vdW-DF3-opt2 run on epsilon-Cu₃Sn (Cmcm) finished: cell volume = 1144 Å³, number of atoms in the cell = 80, volume per atom = 14.30 Å³
PET-OMat-S (machine-learned potential) run on Li₃Ni₂SbO₆ (C2/m) finished: cell volume = 230.8 Å³, number of atoms in the cell = 24